Compound & Space group & Theory & Result \\
\hline
tetragonal Cu$_{5}$ZnIn$_{2}$ & P4/mmm & r²SCAN & number of electrons in occupied 5p states per In atom 3.1; E$_{F}$-referenced center of mass of the occupied In 5p partial DOS -3.78 eV \\
orthorhombic TlUSbO$_{6}$ & Imma & r²SCAN & number of electrons in occupied 2p states per O atom 4.7; centre of gravity of the occupied O 2p states with respect to the top of the valence band -2.21 eV \\
tetragonal Rh$_{4}$Pt$_{4}$In & I4/mmm & r²SCAN & number of electrons in occupied 4d states per Rh atom 8.2; E$_{F}$-referenced center of mass of the occupied Rh 4d partial DOS -2.54 eV; number of electrons in occupied 5d states per Pt atom 8.9; E$_{F}$-referenced center of mass of the occupied Pt 5d partial DOS -3.51 eV; number of electrons in occupied 5s states per In atom 1.0; E$_{F}$-referenced center of mass of the occupied In 5s partial DOS -7.12 eV \\
monoclinic FeP$_{4}$O$_{12}$ & C2/c & r²SCAN+U & number of electrons in occupied 3d states per Fe atom 5.6; centre of gravity of the occupied Fe 3d states with respect to the top of the valence band -5.98 eV; number of electrons in occupied 3p states per P atom 1.1; centre of gravity of the occupied P 3p states with respect to the top of the valence band -5.99 eV; number of electrons in occupied 2p states per O atom 5.0; centre of gravity of the occupied O 2p states with respect to the top of the valence band -3.21 eV \\
monoclinic MnPd$_{3}$Ga$_{2}$ & P2/m & r²SCAN & number of electrons in occupied 3d states per Mn atom 5.4; E$_{F}$-referenced center of mass of the occupied Mn 3d partial DOS -3.51 eV; number of electrons in occupied 4d states per Pd atom 9.3; E$_{F}$-referenced center of mass of the occupied Pd 4d partial DOS -3.68 eV; number of electrons in occupied 4s states per Ga atom 1.1; E$_{F}$-referenced center of mass of the occupied Ga 4s partial DOS -7.57 eV \\
triclinic C$_{11}$H$_{10}$N$_{2}$O$_{5}$ & P$\bar{1}$ & r²SCAN+rVV10 & number of electrons in occupied 2p states per C atom 2.6; centre of gravity of the occupied C 2p states with respect to the top of the valence band -4.61 eV; number of electrons in occupied 1s states per H atom 0.7; centre of gravity of the occupied H 1s states with respect to the top of the valence band -5.38 eV; number of electrons in occupied 2p states per O atom 4.5; centre of gravity of the occupied O 2p states with respect to the top of the valence band -3.20 eV \\
triclinic Na$_{4}$SeO$_{5}$ & P$\bar{1}$ & r²SCAN & number of electrons in occupied 4p states per Se atom 1.5; centre of gravity of the occupied Se 4p states with respect to the top of the valence band -5.91 eV; number of electrons in occupied 2p states per O atom 5.1; centre of gravity of the occupied O 2p states with respect to the top of the valence band -2.35 eV \\
hexagonal La$_{8}$CoIn$_{3}$ & P6$_{3}$mc & r²SCAN & number of electrons in occupied 5d states per La atom 2.2; E$_{F}$-referenced center of mass of the occupied La 5d partial DOS -1.45 eV; number of electrons in occupied 4f states per La atom 0.1; E$_{F}$-referenced center of mass of the occupied La 4f partial DOS -1.07 eV; number of electrons in occupied 3d states per Co atom 7.8; E$_{F}$-referenced center of mass of the occupied Co 3d partial DOS -1.85 eV \\
tetragonal Ta$_{3}$Co$_{5}$B$_{2}$ & P4/mbm & r²SCAN & number of electrons in occupied 5d states per Ta atom 4.0; E$_{F}$-referenced center of mass of the occupied Ta 5d partial DOS -3.01 eV; number of electrons in occupied 3d states per Co atom 7.7; E$_{F}$-referenced center of mass of the occupied Co 3d partial DOS -2.69 eV; number of electrons in occupied 2p states per B atom 2.8; E$_{F}$-referenced center of mass of the occupied B 2p partial DOS -4.50 eV \\
hexagonal SmCuSn & P6$_{3}$mc & r²SCAN & number of electrons in occupied 5p states per Sn atom 3.2; E$_{F}$-referenced center of mass of the occupied Sn 5p partial DOS -2.49 eV \\
trigonal Ti$_{2}$C & P$\bar{3}$m1 & r²SCAN & number of electrons in occupied 3d states per Ti atom 2.8; E$_{F}$-referenced center of mass of the occupied Ti 3d partial DOS -1.97 eV; number of electrons in occupied 2p states per C atom 3.4; E$_{F}$-referenced center of mass of the occupied C 2p partial DOS -3.45 eV \\
mitscherlichite (K$_{2}$CuCl$_{4}$·2H$_{2}$O) & - & r²SCAN+U & number of electrons in occupied 3p states per K atom 6.0; centre of gravity of the occupied K 3p states with respect to the top of the valence band -11.77 eV; number of electrons in occupied 3d states per Cu atom 9.2; centre of gravity of the occupied Cu 3d states with respect to the top of the valence band -3.44 eV; number of electrons in occupied 2p states per O atom 5.1; centre of gravity of the occupied O 2p states with respect to the top of the valence band -4.81 eV \\
tetragonal ScInGa$_{2}$ & P4/mmm & r²SCAN & number of electrons in occupied 3d states per Sc atom 2.1; E$_{F}$-referenced center of mass of the occupied Sc 3d partial DOS -2.07 eV; number of electrons in occupied 5s states per In atom 1.0; E$_{F}$-referenced center of mass of the occupied In 5s partial DOS -6.01 eV; number of electrons in occupied 5p states per In atom 2.0; E$_{F}$-referenced center of mass of the occupied In 5p partial DOS -4.03 eV \\
tetragonal Ni$_{5}$Zn$_{4}$Ga & P4/mmm & r²SCAN & number of electrons in occupied 4p states per Ga atom 2.6; E$_{F}$-referenced center of mass of the occupied Ga 4p partial DOS -4.81 eV \\
monoclinic Tl$_{3}$Bi$_{2}$InSe$_{6}$ & C2/m & r²SCAN+rVV10 & number of electrons in occupied 6s states per Tl atom 1.9; centre of gravity of the occupied Tl 6s states with respect to the top of the valence band -4.70 eV; number of electrons in occupied 6p states per Tl atom 1.0; number of electrons in occupied 6s states per Bi atom 2.0; centre of gravity of the occupied Bi 6s states with respect to the top of the valence band -10.32 eV; number of electrons in occupied 6p states per Bi atom 2.3 \\
RbSb(AsO4)2 & P-3 & r²SCAN & number of electrons in occupied 4s states per As atom 0.5; centre of gravity of the occupied As 4s states with respect to the top of the valence band -8.44 eV; number of electrons in occupied 4p states per As atom 1.2; centre of gravity of the occupied As 4p states with respect to the top of the valence band -4.54 eV; number of electrons in occupied 2p states per O atom 5.0; centre of gravity of the occupied O 2p states with respect to the top of the valence band -2.28 eV \\